DFT results

When hexagonal Mg2Bi (P-6m2) is calculated with r2SCAN, the cell volume (Z = 1) is 77.68 Å³.
When trigonal Tl2PbCl6 (P-3m1) is calculated with HISS+SOC, the cell volume (9 atoms) is 284.9 Å³.
When rhombohedral Si3KrO6 (R-3m) is calculated with r2SCAN, the cell volume (hexagonal axes, Z = 6) is 925.2 Å³.
We ran LDA on orthorhombic NbMoOsPt (Pmm2) and found that its cell volume is 59.96 Å³, its number of formula units Z is 1 and its volume per atom is 14.99 Å³.
When HfMnZn2 (Pmn21) is calculated with r2SCAN, the cell volume (Z = 6) is 379.2 Å³.
We ran r2SCAN on tetragonal Cs4PdSn4 (P42/n) and found that its cell volume is 793.3 Å³ and its number of formula units Z is 2.
When orthorhombic Rh2Al3In3 (Pmc21) is calculated with PET-OMat-S (machine-learned potential), the cell volume is 300.4 Å³, the number of atoms in the cell is 16 and the volume per atom is 18.78 Å³.
When monoclinic Zn2Ge2As3P (C2) is calculated with HSE06, the cell volume (16 atoms) is 353.0 Å³.
When rhombohedral Gd6Y6Al16Si3O48 (R3) is calculated with r2SCAN, the cell volume (hexagonal axes) is 2631 Å³, the number of atoms in the cell is 237 and the volume per atom is 11.10 Å³.
We ran r2SCAN+rVV10 on Ca2ZnC6 (P-3m1) and found that its cell volume is 129.3 Å³ and its number of atoms in the cell is 9.
We ran vdW-DF on trigonal In3PAs2 (P-3m1) and found that its cell volume (Z = 1) is 149.0 Å³ and its volume per atom is 24.84 Å³.
When rhombohedral Mg3TiRh4 (R-3m) is calculated with r2SCAN, the cell volume (hexagonal axes) is 350.9 Å³ and the number of atoms in the cell is 24.
When cubic perovskite barium zirconium oxide is calculated with PET-MAD-S 1.6 (machine-learned potential), the cell volume (5 atoms) is 74.21 Å³.
When tetragonal Li2ZnSiSe4 (I-4) is calculated with PBEsol, the cell volume is 357.4 Å³, the number of formula units Z is 2 and the volume per atom is 22.34 Å³.
When monoclinic HgZn2Sb3 (P21/c) is calculated with r2SCAN, the cell volume is 654.5 Å³, the number of formula units Z is 4 and the volume per atom is 27.27 Å³.
We ran r2SCAN on rhombohedral KSc2Hf2N5 (R-3m) and found that its cell volume (hexagonal axes, 30 atoms) is 385.2 Å³ and its volume per atom is 12.84 Å³.